Crystal	Symmetry	Functional	Result
Ag8Sn intermetallic	I4/mmm	SOGGA11	volume of the unit cell (18 atoms) 346.2 Å³
calcium neptunium molybdenum oxide Ca2NpMoO6	P2_1/c	r2SCAN+U	volume of the unit cell 265.2 Å³; number of atoms in the cell 20
lanthanum ruthenium germanide LaRuGe3	I4mm	DFT (PBEsol)	volume of the unit cell (10 atoms) 194.7 Å³; volume per atom 19.46 Å³
palladium platinum selenide PdPt7Se8	Pm	DFT (PBEsol)	volume of the unit cell 311.6 Å³; number of formula units Z 1
PbZnTe2	R-3m	SevenNet-l3i5 (machine-learned potential)	volume of the unit cell (hexagonal axes) 352.7 Å³; number of formula units Z 3
FeSb2F8	P-1	r2SCAN+U+rVV10	volume of the unit cell (Z = 1) 158.2 Å³
Li2BaCaSb2	P-3m1	DFT (r2SCAN)	volume of the unit cell 168.1 Å³; number of formula units Z 1
ordered InSb0.25P0.75	P-43m	DFT (r2SCAN)	volume of the unit cell (8 atoms) 223.5 Å³; volume per atom 27.94 Å³
calcium tin nitride CaSnN2	Pmmn	DFT (PBEsol)	volume of the unit cell 121.2 Å³; number of atoms in the cell 8
Al2Pd3Zn intermetallic	P4/mmm	hybrid DFT (HSE06)	volume of the unit cell (Z = 1) 85.27 Å³
ThN2	C2/c	DFT (r2SCAN)	volume of the unit cell 171.8 Å³; number of atoms in the cell 12
Zn3In2Se6	R3	BEEF-vdW	volume of the unit cell (hexagonal axes, Z = 3) 896.1 Å³; volume per atom 27.16 Å³
InAl5N3As3	P3m1	PET-OMAD-S (machine-learned potential)	volume of the unit cell 195.7 Å³; number of formula units Z 1; volume per atom 16.31 Å³
β-titanium	-	DFT (r2SCAN)	volume of the unit cell (2 atoms) 34.45 Å³
ordered Hf0.5Zr0.5Se2	R-3m	DFT (PBEsol)	volume of the unit cell (hexagonal axes) 379.0 Å³; number of atoms in the cell 18; volume per atom 21.06 Å³
ordered Hf0.25Zr0.5Ti0.25O2	P-4m2	DFT (r2SCAN)	volume of the unit cell 130.7 Å³; number of atoms in the cell 12
HfMoCo4Zn2 intermetallic	P4/mmm	DFT (r2SCAN)	volume of the unit cell (Z = 1) 104.4 Å³; volume per atom 13.05 Å³
Rb2Cu4Cm4S9	C2/m	DFT (r2SCAN)	volume of the unit cell 858.8 Å³; number of atoms in the cell 38
lithium magnesium chloride Li2MgCl4	Imma	r2SCAN+rVV10	volume of the unit cell 553.6 Å³; number of atoms in the cell 28
ordered InAs0.75P0.25	Cm	N12	volume of the unit cell (16 atoms) 435.8 Å³
Ge2Si	P-3m1	DFT (PBEsol)	volume of the unit cell (6 atoms) 130.8 Å³; volume per atom 21.80 Å³
WRu2Zn intermetallic	Fm-3m	SCAN	volume of the unit cell (Z = 4) 222.1 Å³; volume per atom 13.88 Å³
LuAuSn	F-43m	DFT (PBE)	volume of the unit cell 293.7 Å³; number of formula units Z 4
gallium tin iridium oxide Ga23Sn6IrO48	P1	r2SCANh	volume of the unit cell (Z = 1) 899.3 Å³
Mg2SiO4	R-3	DFT (r2SCAN)	volume of the unit cell (hexagonal axes) 1564 Å³; number of formula units Z 18
H4POBr	P1	r2SCAN+D4	volume of the unit cell 102.2 Å³; number of formula units Z 1
C15 ZrCr2	Fd-3m	optB86b-vdW	volume of the unit cell 355.7 Å³; number of atoms in the cell 24; volume per atom 14.82 Å³
WMo2Tc3Al intermetallic	P4/nmm	DFT (r2SCAN)	volume of the unit cell (14 atoms) 208.3 Å³
ScTaC	Pmmn	DFT (r2SCAN)	volume of the unit cell (6 atoms) 92.58 Å³
4H-zinc sulfide	P6_3mc	optB88-vdW	volume of the unit cell 163.7 Å³; number of atoms in the cell 8; volume per atom 20.46 Å³
La3Pd7Sb4	C2/m	DFT (r2SCAN)	volume of the unit cell 601.2 Å³; number of formula units Z 2; volume per atom 21.47 Å³
TaW3	Fm-3m	RPBE	volume of the unit cell (16 atoms) 265.9 Å³; volume per atom 16.62 Å³